First-principles data

Calculations on Pt2NiSi3 in R3m, No. 160 with PET-MAD-S 1.6 (machine-learned potential) yield a unit cell volume (hexagonal axes) of 277.3 Å³, a number of formula units Z of 3 and a volume per atom of 15.41 Å³.

With r²SCAN, we obtain for LaNdCo3 in Cmc21, No. 36 a unit cell volume of 393.6 Å³ and a number of atoms in the cell of 20.

Calculations on Sr3Ca2Bi2O2 in P-4m2 with HSE yield a unit cell volume (9 atoms) of 243.4 Å³.

With HSE06+D3(BJ), we obtain for VMoS4 in C2/m a unit cell volume (Z = 4) of 381.3 Å³.

With r²SCAN+U, we obtain for V4O5 in P41, No. 76 a unit cell volume of 377.6 Å³ and a number of formula units Z of 4.

Calculations on In4PSb3 in P-4m2, No. 115 with SevenNet-l3i5 (machine-learned potential) yield a unit cell volume of 271.6 Å³, a number of formula units Z of 1 and a volume per atom of 33.95 Å³.

Calculations on CaCuN in P63/mmc, No. 194 with GGA-PBEsol yield a unit cell volume of 78.08 Å³, a number of atoms in the cell of 6 and a volume per atom of 13.01 Å³.

Calculations on NiIn2 in I4/mcm with DFT-LDA yield a unit cell volume of 209.8 Å³, a number of atoms in the cell of 12 and a volume per atom of 17.49 Å³.